Formula	Symmetry	Method	Remark	Result
NaLiN2O6	R-3	DFT (PBEsol)	-	unit cell volume (hexagonal axes) 324.0 Å³; number of formula units Z 3; volume per atom 10.80 Å³
tetragonal Ti-In-Ga compound Ti4In3Ga	P4/mmm, no. 123	r2SCAN meta-GGA	-	unit cell volume 145.7 Å³; number of atoms in the cell 8
rhombohedral Ca2Pt3Si (calcium platinum silicide)	R-3m, no. 166	r2SCAN meta-GGA	-	unit cell volume (hexagonal axes, Z = 3) 322.4 Å³
orthorhombic AlVO4 (aluminum vanadium oxide)	Cmcm, no. 63	MACE-MPA-0 (machine-learned potential)	-	unit cell volume 273.6 Å³; number of formula units Z 4
Janus SnSSe	-	PBEsol+D3(BJ)	-	unit cell volume (Z = 1) 67.39 Å³
triclinic C28H38Br2Cu2N2P2PtS2	P-1, no. 2	r²SCAN+rVV10	-	unit cell volume 832.4 Å³; number of formula units Z 1; volume per atom 10.81 Å³
monoclinic Ti2ZrMoTe8 (titanium zirconium molybdenum telluride)	P2/m, no. 10	rVV10	-	unit cell volume (12 atoms) 340.5 Å³
LiSbS2	R3m	DFT (PBEsol)	-	unit cell volume (hexagonal axes, Z = 3) 293.5 Å³
AlN	Fm-3m	r²SCAN+rVV10	-	unit cell volume (Z = 4) 65.36 Å³
BaCaBi	P4/nmm	HSE06 hybrid DFT	-	unit cell volume (6 atoms) 238.3 Å³
As2Se3	C2/m	SevenNet-l3i5+D3(BJ) (machine-learned potential)	-	unit cell volume 461.3 Å³; number of atoms in the cell 20
trigonal Cd4Zn4Te7Se	P3m1, no. 156	DFT (PBEsol)	-	unit cell volume (16 atoms) 483.9 Å³; volume per atom 30.25 Å³
Ge-I	-	PBE+D2	-	unit cell volume (8 atoms) 179.1 Å³
tetragonal CsRbCaCl4 (cesium rubidium calcium chloride)	I4mm, no. 107	PET-OMat-S (machine-learned potential)	-	unit cell volume 501.6 Å³; number of atoms in the cell 14
monoclinic SrMoO3 (strontium molybdenum oxide)	C2/m, no. 12	r²SCAN+U	-	unit cell volume 256.6 Å³; number of atoms in the cell 20
Hg2As3Br	C2/c	r2SCAN meta-GGA	-	unit cell volume (Z = 4) 626.5 Å³
rhombohedral InGaSe2 (indium gallium selenide)	R3m, no. 160	PBE+D3(BJ)	-	unit cell volume (hexagonal axes, 12 atoms) 320.5 Å³
orthorhombic HfTiTaNbB8	Pmmm, no. 47	DFT (PBEsol)	-	unit cell volume 108.9 Å³; number of formula units Z 1
Au3Ag3Sn2	Pmm2	DFT (PBEsol)	-	unit cell volume (8 atoms) 151.1 Å³
cubic Hf-Pd-Au-Al compound HfPdAuAl	F-43m, no. 216	HISS	-	unit cell volume 271.8 Å³; number of atoms in the cell 16; volume per atom 16.99 Å³
GeSb2S2Te2	R3m	rVV10	-	unit cell volume (hexagonal axes, 21 atoms) 594.2 Å³
orthorhombic Ta-Nb-Mn compound Ta5Nb5Mn2	Pmmm, no. 47	DFT (PBEsol)	-	unit cell volume 196.2 Å³; number of atoms in the cell 12
orthorhombic Au-Cu-Zn compound AuCuZn2	Pmmn, no. 59	PET-OMat-S (machine-learned potential)	-	unit cell volume (Z = 2) 116.9 Å³
LiHfRhSi	F-43m	r2SCAN meta-GGA	-	unit cell volume 228.7 Å³; number of atoms in the cell 16
rhombohedral HfTi2InB2 (hafnium titanium indium boride)	R3m, no. 160	DFT (PBE)	-	unit cell volume (hexagonal axes) 264.8 Å³; number of atoms in the cell 18
1T-HfS2	P-3m1, no. 164	PBE+D3(BJ)	-	unit cell volume 64.53 Å³; number of formula units Z 1; volume per atom 21.51 Å³
tetragonal Zr-Pt-Cu compound Zr4PtCu	I422, no. 97	HSE06 hybrid DFT	-	unit cell volume (Z = 2) 235.6 Å³
cubic TiIn3N4 (titanium indium nitride)	Pm-3m, no. 221	DFT (PBEsol)	-	unit cell volume 95.63 Å³; number of atoms in the cell 8; volume per atom 11.95 Å³
trigonal MgCd2O3 (magnesium cadmium oxide)	P-3m1, no. 164	DFT-LDA	-	unit cell volume 67.83 Å³; number of atoms in the cell 6
cubic La-Mg-Al compound La6Mg22Al	Fm-3m, no. 225	r2SCAN meta-GGA	-	unit cell volume (116 atoms) 3057 Å³; volume per atom 26.35 Å³
SrAu2SnSe2S2	C2	r2SCAN meta-GGA	doubtful: it relaxed to a cell whose proportions differ from the given one's by over 8%	unit cell volume (Z = 2) 445.4 Å³
tetragonal KMgP (potassium magnesium phosphide)	P4/nmm, no. 129	DFT (PBE)	-	unit cell volume 152.3 Å³; number of atoms in the cell 6